Simulation summary

lithium molybdenum chromium oxide (Li₄MoCrO₈) (space group Amm2, No. 38), uniaxial strain ε = -2.4% along [010] by PBEsol => hole effective mass mh* harmonically averaged over directions 1.763 m_e, energy relative to the unstrained structure 1.814 meV/atom, uniaxial stress σ (positive in tension) -1.905 GPa
Al₂AsGa₂P₃ (space group Pm, No. 6) by LDA => hole effective mass mh* harmonically averaged over directions 0.213 m_e
zinc selenide (space group P6₃mc, No. 186), using the ZnS cell parameters by PBE => hole effective mass mh* harmonically averaged over directions 0.281 m_e [measured: unstrained ZnSe (phase not stated): hole mass 0.6 m_e (300 K, zincblende and wurtzite not distinguished)]
ordered Si₂.₅Ge₀.₅N₄ (space group Cc, No. 9) by GFN1-xTB (tight binding) => hole effective mass mh* harmonically averaged over directions 2.429 m_e
ScGaAlN3 (space group P3m1) by PBE => hole effective mass mh* harmonically averaged over directions 0.707 m_e
yttrium aluminum nitride (YAlN₂) (space group P3m1, No. 156), +1.5% (0001) biaxial strain by LDA (remark: doubtful) => hole effective mass mh* harmonically averaged over directions 2.114 m_e
α-boron by r2SCAN => hole effective mass mh* harmonically averaged over directions 0.264 m_e [measured: B (β-rhombohedral, R-3m): hole mass 1.8 m_e]
matlockite-type BaClF by AM05 => hole effective mass mh* harmonically averaged over directions 1.476 m_e
ordered In₀.₈Al₀.₂P (space group R3m, No. 160), uniaxial strain ε = -2% along [0001] by vdW-DF-cx => hole effective mass mh* harmonically averaged over directions 0.201 m_e
MgSSeZn (space group Pmm2, No. 25), +1.6% (010) biaxial strain by GLLB-SC => hole effective mass mh* harmonically averaged over directions 0.506 m_e
CuTaS3 (space group Pnma), +1% biaxial strain in the (001) plane by PBEsol => hole effective mass mh* harmonically averaged over directions 1.001 m_e, energy relative to the unstrained structure 1.308 meV/atom, ⟨σ∥⟩ (tension positive) 1.181 GPa
wurtzite cadmium sulfide, at p = 6 GPa by PW91 => hole effective mass mh* harmonically averaged over directions 0.356 m_e [measured: CdS (P63mc) at ambient pressure: hole mass 0.8 m_e (density-of-states)]
ordered Mg₀.₅Hg₀.₅S (space group P-4m2, No. 115) by WC => hole effective mass mh* harmonically averaged over directions 0.339 m_e
stishovite (silica) (space group P4₂/mnm, No. 136), at p = 16 GPa by TASK => hole effective mass mh* harmonically averaged over directions 1.011 m_e
yttrium copper titanium oxide (YCuTi₂O₆) (space group Pmn2₁, No. 31) by PBEsol => hole effective mass mh* harmonically averaged over directions 3.841 m_e
B₂NP (space group Amm2, No. 38), at p = 1 GPa by rVV10 (remark: doubtful) => hole effective mass mh* harmonically averaged over directions 0.489 m_e
anatase titanium dioxide (space group I4₁/amd, No. 141), +1.5% (100) biaxial strain by r2SCAN => hole effective mass mh* harmonically averaged over directions 1.506 m_e, energy relative to the unstrained structure 4.591 meV/atom, ⟨σ∥⟩ (tension positive) 4.139 GPa [measured: unstrained TiO2 (anatase, I41/amd): hole mass 0.8 m_e (298 K)]
ZrGeC2 (space group R3m) by PBEsol (remark: doubtful) => hole effective mass mh* harmonically averaged over directions 0.643 m_e
normal spinel magnesium gallate by PBE => hole effective mass mh* harmonically averaged over directions 1.458 m_e
ordered Sc₀.₅Al₀.₅N (space group P4/mmm, No. 123), uniaxial strain ε = -0.5% along [110] by LDA => hole effective mass mh* harmonically averaged over directions 0.270 m_e
ordered In₀.₅Al₀.₅Sb (space group P-4m2, No. 115), -1% (110) biaxial strain by revTPSS => hole effective mass mh* harmonically averaged over directions 0.109 m_e, energy relative to the unstrained structure 1.512 meV/atom, ⟨σ∥⟩ (tension positive) -0.695 GPa
CsNaS (space group P4/nmm), at 0.5 GPa by r2SCAN => hole effective mass mh* harmonically averaged over directions 1.296 m_e
magnesium rhodium oxide (MgRh₂O₄) (space group Fd-3m, No. 227), using the MgAl₂O₄ cell parameters by GLLB-SC (remark: doubtful) => hole effective mass mh* harmonically averaged over directions 4.398 m_e
ordered In₀.₅Al₀.₅P (space group P3m1, No. 156) by LDA => hole effective mass mh* harmonically averaged over directions 0.292 m_e